NbRu4Ge3 in #139 | PET-OMat-S (machine-learned potential) | lowest zone-center optical phonon frequency (negative if imaginary) 104.1 cm-1
Zr3Si4C7 in R3m | GGA-PBEsol | lowest zone-center optical phonon frequency (negative if imaginary) -49.59 cm-1
NbAu2 in #191, 12 GPa | LDA | lowest zone-center optical phonon frequency (negative if imaginary) 44.28 cm-1
InGa5Sb6 in #115 | PET-MAD-S 1.6 (machine-learned potential) | lowest zone-center optical phonon frequency (negative if imaginary) 36.84 cm-1 | mean κ_lat (T = 300 K) 17.12 W m⁻¹ K⁻¹ | lattice contribution to the thermal conductivity normal to the c axis at 300 K 19.40 W m⁻¹ K⁻¹ | c-axis component of the lattice thermal conductivity tensor at 300 K 12.55 W m⁻¹ K⁻¹ | lattice thermal conductivity (κxx + κyy + κzz)/3 at 300 K with one isotope per element 17.32 W m⁻¹ K⁻¹
Zr3RuZn2 in #123 | PET-OMat-S (machine-learned potential) | lowest zone-center optical phonon frequency (negative if imaginary) 78.93 cm-1
VFeBi in #194 | HSE12 (remark: doubtful: the cell isn't fully relaxed) | lowest zone-center optical phonon frequency (negative if imaginary) -554.9 cm-1
AlBN2 in Pm, +2% uniaxial strain along [100], other dimensions held | LDA | lowest zone-center optical phonon frequency (negative if imaginary) 290.0 cm-1
KAlTe2 in I-42d | PET-OMAD-S+D3(BJ) (machine-learned potential) (remark: doubtful: it relaxed to a cell whose proportions differ from the given one's by over 8%) | lowest zone-center optical phonon frequency (negative if imaginary) 26.19 cm-1
Mg2Pb3S3Se2 in R-3m, +2% biaxial strain in the (10-10) plane, other dimensions held | GGA-PBEsol | lowest zone-center optical phonon frequency (negative if imaginary) 31.77 cm-1
Mg3BN3 in #123, biaxially strained by +1.5% in the (001) plane | vdW-DF-cx | lowest zone-center optical phonon frequency (negative if imaginary) 146.1 cm-1
KRhS2 in #164 | r2SCAN+D3(BJ)-ATM | lowest zone-center optical phonon frequency (negative if imaginary) 110.1 cm-1 | average ε∞ 8.509 | polarization-averaged long-wavelength refractive index 2.917
CaIn2SnO6 in #146, 9 GPa | r²SCAN | lowest zone-center optical phonon frequency (negative if imaginary) 142.1 cm-1
Co2NiGe3 in #12 | GGA-PBEsol | lowest zone-center optical phonon frequency (negative if imaginary) 106.7 cm-1
MgHg3S4 in P3m1, +2.25% shear strain between [1-100] and [0001] | HSE | lowest zone-center optical phonon frequency (negative if imaginary) 24.34 cm-1
Ba2SeH2 in #164, 2 GPa | r2SCAN+D4 | lowest zone-center optical phonon frequency (negative if imaginary) 76.29 cm-1 | average ε∞ 4.196 | polarization-averaged long-wavelength refractive index 2.049 | optical anisotropy Δn (ne − no) -0.006
Nb16AgAu in C2/m | GGA-PBEsol | lowest zone-center optical phonon frequency (negative if imaginary) 58.86 cm-1